{"compound": "trigonal BaOsTeO6", "space_group": "#149", "method": "HSE06", "calculated least direct gap [eV]": 1.32}
{"compound": "cubic perovskite BaTiO3", "method": "r2SCANh", "calculated least direct gap [eV]": 3.08, "observed": "band gap = 3.41 eV (thermal gap from high-temperature equilibrium conductivity (above 600 C), conductivity minimum vs PO2)"}
{"compound": "triclinic C12H28N6NiS2", "space_group": "#2", "method": "HSE06", "calculated least direct gap [eV]": 4.86}
{"compound": "Na3Sc2AlO6", "space_group": "C2/m", "method": "HSE06", "calculated least direct gap [eV]": 6.38, "calculated band gap with spin-orbit coupling [eV]": 6.11}
{"compound": "monoclinic lithium bismuth rhodium oxide Li4BiRhO6", "space_group": "#5", "method": "HSE06", "calculated least direct gap [eV]": 2.48, "calculated band gap with spin-orbit coupling [eV]": 2.25, "calculated least direct gap with spin-orbit coupling [eV]": 2.48}
{"compound": "orthorhombic calcium niobium oxide CaNb2O6", "space_group": "#60", "method": "HSE06", "calculated least direct gap [eV]": 5.42, "calculated band gap with spin-orbit coupling [eV]": 5.33}
{"compound": "orthorhombic thallium lead iodide TlPbI3", "space_group": "#63", "method": "HSEsol", "calculated least direct gap [eV]": 2.70, "observed": "band gap = 2.3 eV"}
{"compound": "KTl2VF6", "space_group": "P21/c", "method": "HSE06", "calculated least direct gap [eV]": 3.58, "calculated band gap with spin-orbit coupling [eV]": 3.53}
{"compound": "orthorhombic K2As2P", "space_group": "#69", "method": "HSE06", "calculated least direct gap [eV]": 1.00, "calculated band gap with spin-orbit coupling [eV]": 0.98}
{"compound": "rhombohedral thallium molybdenum oxide Tl6MoO12", "space_group": "#148", "method": "r2SCAN", "calculated least direct gap [eV]": 0.67, "calculated band gap with spin-orbit coupling [eV]": 0.64}
{"compound": "chalcopyrite CdSnP2", "method": "HSEsol", "calculated least direct gap [eV]": 1.20, "calculated band gap with spin-orbit coupling [eV]": 1.19, "density [g/cm³]": 4.91, "energy above competing phases [meV/atom]": -13, "observed": "band gap = 1.17 eV (chalcopyrite), band gap = 1.14 eV, density = 4.85 g/cm³ (chalcopyrite, 298 K, X-ray)"}
{"compound": "Ce4PaS10", "space_group": "I4/m", "method": "HSE06", "calculated least direct gap [eV]": 1.10}